## Au<sub>2</sub>B<sub>2</sub>Se<sub>3</sub>S (space group C2, #5)
HSE06 results
calculated bandgap energy: 1.8 eV

## Cu<sub>3</sub>IrMg<sub>2</sub> (space group R-3m, #166)
r2SCAN results
⟨q<sub>Bader</sub>⟩(Mg): 1.59 e
⟨q<sub>Bader</sub>⟩(Ir): -2.09 e
⟨q<sub>Bader</sub>⟩(Cu): -0.36 e